DFT results

Calculations on RbFeSi2O6 (P1) with r²SCAN+U yield a magnetic moment per formula unit of 0.00 μB.